DFT results

Compound	Space group	Functional	zz component of the Mn electric-field-gradient tensor in its principal axis system [×10²¹ V/m²]	Electric field gradient asymmetry η at the manganese nucleus	Modulus of the manganese nuclear quadrupole coupling e²Qq/h [MHz]	Highest ν_NQR(Mn) [MHz]	zz component of the Rh electric-field-gradient tensor in its principal axis system [×10²¹ V/m²]	Electric field gradient asymmetry η at the rhodium nucleus
tetragonal Ti₃Mn₂Rh	P4/mmm	r2SCAN meta-GGA	1.72	0.00	13.7	4.12	-2.62	0.00